[r²SCAN] ScHf3C2S2 (No. 156): elastic modulus c11 = 330 GPa, elastic modulus c12 = 83.0 GPa, elastic modulus c13 = 90.2 GPa, elastic modulus c33 = 333 GPa, elastic modulus c44 = 134 GPa, elastic modulus c14 = 2.7 GPa
[r²SCAN] SrSi (Cmcm): elastic modulus c11 = 93.0 GPa, elastic modulus c12 = 24.9 GPa, elastic modulus c13 = 23.9 GPa, elastic modulus c22 = 74.3 GPa, elastic modulus c23 = 16.5 GPa, elastic modulus c33 = 114 GPa
[r²SCAN] Bi3In4S10 (No. 2): elastic modulus c24 = -9.1 GPa, elastic modulus c25 = 0.1 GPa, elastic modulus c26 = 0.0 GPa, elastic modulus c34 = 12.3 GPa, elastic modulus c35 = 0.1 GPa, elastic modulus c36 = -0.2 GPa
[r²SCAN] CaTaSbO6 (P-31c): elastic modulus c11 = 259 GPa, elastic modulus c12 = 126 GPa, elastic modulus c13 = 57.8 GPa, elastic modulus c33 = 110 GPa, elastic modulus c44 = 44.2 GPa, elastic modulus c15 = 11.5 GPa